Calculated properties

Compound	Space group	Theory	Remark	Formation energy [eV per atom]	observed
Ba2AgRhO6	I4/m	r²SCAN	-	-1.6	-
CsHo2Te3	R3m	r²SCAN	-	-1.6	-
La8MgGa7O24	P-1	GGA-PBEsol	-	-2.8	-
ZrTiO4	I-4m2	DFT-LDA	doubtful: it includes the strain energy of another functional's geometry	-3.6	ZrTiO4 (Pbcn): formation enthalpy = -2024.1 kJ/mol (298 K)
SrLaAuGe	F-43m	r²SCAN	-	-0.8	-
Sc2SI2	R-3m	r2SCAN+rVV10	-	-1.7	-
Hf3VN4	P-6m2	r2SCAN-L	-	-1.6	-
Ti4Nb2Mn	C2/m	r²SCAN	-	0.0	-
Cs3Sb2I9	P-3m1	r2SCAN+rVV10	-	-1.0	-
Sn2TeS	Pmn2_1	r²SCAN	-	-0.3	-
IrTeSe	Pnma	r²SCAN	-	-0.4	-
hexagonal Ti5Si3	-	HSE	-	-0.8	formation enthalpy = -139 kcal/mol (298 K)
Sr2Mg6Sn3	P-62m	r²SCAN	-	-0.4	-
Ni2AlSi	Fm-3m	r2SCAN+rVV10	-	-0.5	-
Pu2Ni17	P6_3/mmc	r²SCAN	-	-0.1	-
BeMg3S4	I-42m	HSE	-	-1.4	-
Os	P6_3/mmc	r²SCAN	-	0.0	-
half-Heusler TiCoAs	F-43m	r²SCAN	-	-0.9	-
CaIrAl2	Cmcm	r²SCAN	-	-0.8	-
Nb3Ir	Pm-3n	MS2	-	-0.4	-
Cs2SiS3	C2/m	r2SCAN+rVV10	-	-1.4	-
CsRbNbF6	P-31c	r²SCAN	-	-3.2	-
TlEu(SO4)2	P2/c	r²SCAN	-	-1.9	-
Ca2CoBiO6	C2/m	HSE	doubtful: it includes the strain energy of another functional's geometry	-1.8	-
NaH3As2O7	C2/m	r²SCAN	-	-1.3	-
AcBi2	P2_1/c	r2SCAN+rVV10	-	-0.9	-
Al2PSb	R-3m	rMS-RPBEl	doubtful: it includes the strain energy of another functional's geometry	-0.1	-
LaScS2	R3m	PET-OMat-S (machine-learned potential)	-	-1.9	-
Al4P3As	R3m	GGA-PBEsol	-	-0.5	-
Hf3TiN4	Pmmm	r²SCAN	-	-1.9	-
ErV2Al20	Fd-3m	r²SCAN	-	-0.2	-
Pd2Pt9Zn	P4/mmm	r²SCAN	-	-0.2	-